When Ca6 Co3 Fe1 O12 in C2 is calculated with r2SCAN+U, the volume of the conventional unit cell is 492.8 Å³ and the number of formula units Z is 2.